Calculated properties

SnGeSi6 in Cm | SG4 | unit cell volume: 347.2 Å³ | number of formula units Z: 2 | volume per atom: 21.70 Å³
Ag3AuO6 in P1 | MACE-MPA-0 (machine-learned potential) | unit cell volume (Z = 1): 137.5 Å³
ScAuS<sub>2</sub> in P3m1, No. 156 | HISS+SOC | conventional cell volume: 82.33 Å³ | number of formula units Z: 1
CuSi<sub>2</sub>P<sub>3</sub> in P3<sub>1</sub>, No. 144 | r2SCAN+rVV10 | volume of the unit cell: 319.1 Å³ | number of atoms in the cell: 18 | volume per atom: 17.73 Å³
KBe<sub>3</sub>NiF<sub>9</sub> in P-6c2, No. 188 | r2SCAN+U | cell volume V (28 atoms): 356.2 Å³
AgHg<sub>2</sub>InTe<sub>4</sub> in I-42m, No. 121 | r2SCAN+rVV10 | unit cell volume: 546.4 Å³ | number of atoms in the cell: 16 | volume per atom: 34.15 Å³
Y<sub>7</sub>Cr<sub>8</sub>O<sub>24</sub> in Pm, No. 6 | r²SCAN | cell volume V: 426.7 Å³ | number of atoms in the cell: 39
L10 NiFe | PBE | cell volume (2 atoms): 22.63 Å³
SnNbS<sub>2</sub> in P-6m2, No. 187 | r²SCAN | unit-cell volume (4 atoms): 81.16 Å³
AlGa3Sb4 in P-43m | PET-MAD-S 1.6 (machine-learned potential) | volume of the unit cell: 232.7 Å³ | number of formula units Z: 1
HfNiPb in Pnma, No. 62 | PET-OMat-S (machine-learned potential) | cell volume: 232.8 Å³ | number of atoms in the cell: 12
BaInCu<sub>2</sub> in R3m, No. 160 | r²SCAN | conventional cell volume (hexagonal axes, 12 atoms): 302.2 Å³ | volume per atom: 25.18 Å³
RbCrCl<sub>3</sub> in C2/m, No. 12 | r2SCAN+rVV10 | unit cell volume: 511.6 Å³ | number of formula units Z: 4
Ti<sub>2</sub>TaSi<sub>2</sub> in P4/mbm, No. 127 | LDA | unit cell volume: 145.8 Å³ | number of atoms in the cell: 10 | volume per atom: 14.58 Å³
Nb<sub>5</sub>MoC<sub>3</sub>N<sub>3</sub> in P3m1, No. 156 | HSE06 | volume of the unit cell (12 atoms): 126.4 Å³ | volume per atom: 10.54 Å³
B2 TiCo | SevenNet-0 (machine-learned potential) | unit cell volume (2 atoms): 26.43 Å³
WCoPt in Imm2, No. 44 | r²SCAN | volume of the conventional unit cell (6 atoms): 82.98 Å³ | volume per atom: 13.83 Å³
Rb<sub>6</sub>Te<sub>2</sub>O<sub>9</sub> in C2/c, No. 15 | r²SCAN | unit cell volume: 1414 Å³ | number of formula units Z: 4 | volume per atom: 20.80 Å³
RbDy<sub>2</sub>AlO<sub>5</sub> in P2<sub>1</sub>/c, No. 14 | r²SCAN | unit-cell volume: 1192 Å³ | number of atoms in the cell: 72 | volume per atom: 16.56 Å³
CaTiCl<sub>6</sub> in R-3, No. 148 | PBEsol | volume of the unit cell (hexagonal axes): 587.8 Å³ | number of formula units Z: 3
YCdTiO<sub>4</sub>F in Pnma, No. 62 | r²SCAN | volume of the conventional unit cell (32 atoms): 438.7 Å³
Ir<sub>2</sub>Cu<sub>2</sub>Al<sub>3</sub> in I4mm, No. 107 | PBEsol | unit cell volume: 182.2 Å³ | number of atoms in the cell: 14
KNaPb<sub>2</sub>Cl<sub>6</sub> in R3, No. 146 | r2SCAN+rVV10 | cell volume V (hexagonal axes): 907.8 Å³ | number of atoms in the cell: 30
AgCu<sub>2</sub>In in P-6m2, No. 187 | PET-OMat-S (machine-learned potential) | unit cell volume: 73.54 Å³ | number of atoms in the cell: 4